DFT results

| crystal | space group | functional | result |
|---|---|---|---|
| copper tantalum niobium sulfide CuTaNbS4 | P3m1, #156 | r2SCAN+rVV10 | E_exf 24.7 meV/Å²; per-atom exfoliation energy 34 meV per atom; exfoliation energy from a more stable stacking 26.4 meV/Å²; N(EF) of the monolayer 0.31 per eV per atom; work function difference ΔΦ between the two faces of the monolayer 0.23 eV |
| C6H6LiNO4 | P21/c, #14 | r2SCAN+rVV10 | E_exf 28.8 meV/Å²; per-atom exfoliation energy 31 meV per atom; monolayer IP 6.28 eV; electron affinity EEA of the free-standing monolayer 3.25 eV; geometric thickness of one layer (without vdW radii) 7.99 angstrom |
| C7H5KOS | C2/c | r2SCAN+rVV10 | E_exf 10.8 meV/Å²; per-atom exfoliation energy 8 meV per atom; monolayer IP 4.82 eV; electron affinity EEA of the free-standing monolayer 2.16 eV |
| Sr3Ir intermetallic | Cmcm, #63 | r2SCAN+rVV10 | E_exf 46.0 meV/Å²; per-atom exfoliation energy 240 meV per atom; N(EF) of the monolayer 0.50 per eV per atom; monolayer work function 2.97 eV; geometric thickness of one layer (without vdW radii) 4.43 angstrom |